Calculations on La6RuRh2Pt (space group R3) with r2SCAN yield an elastic constant C11 of 69.3 GPa, an elastic constant C12 of 40.0 GPa, an elastic constant C13 of 37.9 GPa, an elastic constant C33 of 74.4 GPa, an elastic constant C44 of 19.6 GPa and an elastic constant C14 of -0.5 GPa.

With r²SCAN+U, we obtain for Co3Cr4(PO4)6 (space group P-1) an elastic constant C11 of 337 GPa, an elastic constant C12 of 83.1 GPa, an elastic constant C13 of 77.6 GPa, an elastic constant C22 of 232 GPa, an elastic constant C23 of 112 GPa and an elastic constant C33 of 212 GPa.

Calculations on Ba2Y3Se6 (space group C2/m) with r²SCAN+rVV10 yield an elastic constant C11 of 87.5 GPa, an elastic constant C12 of 25.5 GPa, an elastic constant C13 of 33.3 GPa, an elastic constant C22 of 88.1 GPa, an elastic constant C23 of 33.5 GPa and an elastic constant C33 of 84.4 GPa.

Calculations on vuagnatite (CaAlSiO4(OH)) with r2SCAN yield an elastic constant C44 of 83.2 GPa, an elastic constant C55 of 95.7 GPa and an elastic constant C66 of 78.0 GPa.

Calculations on Pd4Ag3Ga (space group I4/mmm) with r2SCAN yield an elastic constant C11 of 196 GPa, an elastic constant C12 of 93.7 GPa, an elastic constant C13 of 139 GPa, an elastic constant C33 of 158 GPa, an elastic constant C44 of 71.7 GPa and an elastic constant C66 of 34.4 GPa.

With r²SCAN+rVV10, we obtain for Be2(BO3)(OH)·H2O (space group P1) an elastic constant C24 of -7.2 GPa, an elastic constant C25 of -1.4 GPa, an elastic constant C26 of 0.3 GPa, an elastic constant C34 of 7.2 GPa, an elastic constant C35 of -2.3 GPa and an elastic constant C36 of -1.5 GPa.

With r²SCAN+U, we obtain for V3O5F (space group Pmn21) an elastic constant C11 of 363 GPa, an elastic constant C12 of 145 GPa, an elastic constant C13 of 146 GPa, an elastic constant C22 of 240 GPa, an elastic constant C23 of 143 GPa and an elastic constant C33 of 248 GPa.

Calculations on CrMnCoSi (space group F-43m) with r2SCAN yield an elastic constant C11 of 213 GPa, an elastic constant C12 of 111 GPa and an elastic constant C44 of 141 GPa.

With r2SCAN, we obtain for Ag2S2O7 (space group P-1) an elastic constant C44 of 11.4 GPa, an elastic constant C55 of 14.2 GPa, an elastic constant C66 of 9.3 GPa, an elastic constant C14 of -0.2 GPa, an elastic constant C15 of -1.0 GPa and an elastic constant C16 of -2.9 GPa.

Calculations on CuAl5 (space group P4/mmm) with r2SCAN yield an elastic constant C11 of 160 GPa, an elastic constant C12 of 81.9 GPa, an elastic constant C13 of 68.4 GPa, an elastic constant C33 of 165 GPa, an elastic constant C44 of 35.4 GPa and an elastic constant C66 of 50.1 GPa.

With r2SCAN, we obtain for Ag5Zn4Al (space group P4/mmm) an elastic constant C11 of 115 GPa, an elastic constant C12 of 110 GPa, an elastic constant C13 of 102 GPa, an elastic constant C33 of 126 GPa, an elastic constant C44 of 64.1 GPa and an elastic constant C66 of 68.7 GPa.

Calculations on Li2InAlTe4 (space group I-4) with r²SCAN+rVV10 yield an elastic constant C16 of -0.5 GPa.